Computed values

Q: What does HSE give for SrCu2TiS4 (space group P3121)?
A: The cell volume V is 512.4 Å³ and the number of formula units Z is 3.

Q: What does MACE-MPA-0 (machine-learned potential) give for TlAg₂PBr₆ (space group R3̄, No. 148)?
A: The cell volume V (hexagonal axes) is 997.6 Å³ and the number of formula units Z is 3.

Q: What does PET-OMat-S (machine-learned potential) give for Sn₃In₃Au₃Pd (space group P3m1, No. 156)?
A: The cell volume V is 239.2 Å³ and the number of atoms in the cell is 10.

Q: What does r²SCAN give for IrAuCs₂Cl₆ (space group Fm3̄m, No. 225)?
A: The cell volume V is 1058 Å³ and the number of atoms in the cell is 40.